[r²SCAN] CuInPt₁₄ (space group Amm2): absolute value of the nuclear quadrupole coupling constant of indium = 87.7 MHz, highest-frequency In NQR line = 14.6 MHz